Simulation summary

- Nb5Si3 (I4/mcm, #140): r2SCAN absorption cross section per unit volume of a small sphere in water from 400 to 700 nm 12 μm²/μm³, absorption cross section per unit volume of a small sphere in water from 700 to 1350 nm 4.3 μm²/μm³
- Ca2Si3Zn (Imm2, #44): r2SCAN absorption cross section per unit volume of a small sphere in water from 400 to 700 nm 15 μm²/μm³, absorption cross section per unit volume of a small sphere in water from 700 to 1350 nm 9.2 μm²/μm³
- Ta4AuC3 (P63/mmc): r2SCAN absorption cross section per unit volume of a small sphere in water from 400 to 700 nm 15 μm²/μm³, absorption cross section per unit volume of a small sphere in water from 700 to 1350 nm 3.9 μm²/μm³
- In4MoRh5 (P4/mmm, #123): r2SCAN absorption cross section per unit volume of a small sphere in water from 400 to 700 nm 16 μm²/μm³, absorption cross section per unit volume of a small sphere in water from 700 to 1350 nm 4.7 μm²/μm³
- Fe2MnGa (Immm): r2SCAN absorption cross section per unit volume of a small sphere in water from 400 to 700 nm 19 μm²/μm³, absorption cross section per unit volume of a small sphere in water from 700 to 1350 nm 6.1 μm²/μm³
- Ag2GaSrZn (Imm2, #44): r2SCAN absorption cross section per unit volume of a small sphere in water from 400 to 700 nm 23 μm²/μm³, absorption cross section per unit volume of a small sphere in water from 700 to 1350 nm 3.8 μm²/μm³
- Al6Rh5Ru (Immm, #71): r2SCAN absorption cross section per unit volume of a small sphere in water from 400 to 700 nm 16 μm²/μm³, absorption cross section per unit volume of a small sphere in water from 700 to 1350 nm 6.1 μm²/μm³
- AgLa2Ni (P4/mmm, #123): r2SCAN absorption cross section per unit volume of a small sphere in water from 400 to 700 nm 19 μm²/μm³, absorption cross section per unit volume of a small sphere in water from 700 to 1350 nm 7.5 μm²/μm³